Simulation summary

r²SCAN run on FeZr6Hf25C32 (Pm-3m) finished: formation energy = -0.99 eV/atom
r²SCAN run on FeTi4S8 (C2/m) finished: formation energy = -1.43 eV/atom
r²SCAN + SOC run on ottemannite ditin trisulfide (Pnma) (remark: The undoped crystal's own electrons and holes change the coefficient by 10 μV/K or more up to 10¹⁹ per cm³ at 900 K, and the second set's often at heavier doping and lower temperature too. Those values hang on the gap, and on giving electrons and holes the same relaxation time. r2SCAN usually makes a gap too narrow. HSE06 gives these bands a gap of 1.23 eV) finished: undoped Seebeck coefficient (600 K) = -188 μV/K, undoped Seebeck coefficient (900 K) = -129 μV/K
r²SCAN run on Bi3Au11 (Immm) finished: states at the Fermi level = 0.27 per eV per atom